{"compound": "Sr2CuSeO6", "space_group": "I4/m", "method": "LDA", "remark": "doubtful: the run may have ended in a false, metastable or unconverged electronic or spin state", "net moment [μB per atom]": 0.00}
{"compound": "Ag2ZnBr2I2", "space_group": "P1", "method": "RS-DDH", "calculated band gap [eV]": 3.74}
{"compound": "C₁₃H₉N₂O₃ReS", "space_group": "P-1, No. 2", "method": "r2SCAN+rVV10", "electron mass (at 3° from b) [m_e]": 2.2, "electron mass (at 7° from the normal to the bc plane) [m_e]": 9.9, "electron mass (at 8° from the normal to the ab plane) [m_e]": 34}
{"compound": "ordered ZnSiSb₀.₅As₁.₅", "space_group": "C2, No. 5", "method": "r2SCAN", "density [g/cm³]": 4.84, "energy above competing phases [meV/atom]": 32, "cohesive energy [eV/atom]": 3.12}
{"compound": "NaAg₃Br₃I", "space_group": "P4/mmm, No. 123", "method": "HSE06", "calculated band gap [eV]": 1.81}
{"compound": "SrSnBi₄", "space_group": "C2/m, No. 12", "system": "119Sn Mössbauer parameters", "method": "r2SCAN+rVV10", "isomer shift against CaSnO3 or SnO2 (Sn) [mm/s]": 2.91, "quadrupole splitting (Sn) [mm/s]": 0.63, "field gradient Vzz (Sn) [×10²¹ V/m²]": -7.57, "field gradient's asymmetry (Sn)": 0.06}
{"compound": "AlB2-type VB2", "space_group": "P6/mmm", "method": "r2SCAN", "energy of formation [eV per atom]": -0.77, "experimental value": "formation enthalpy -203.9 kJ/mol (hexagonal)"}
{"compound": "Pmmm KAuO₂(010) grown on F-43m CdS(100)", "method": "r2SCAN+rVV10", "work of separation [J/m²]": 0.65, "shortest distance across [Å]": 2.36, "interface dipole [eV]": -2.88}